Simulation summary

Pd4CoCu3O8 (space group R-3m)
functional: PBEsol
conventional cell volume (hexagonal axes, Z = 3): 515.0 Å³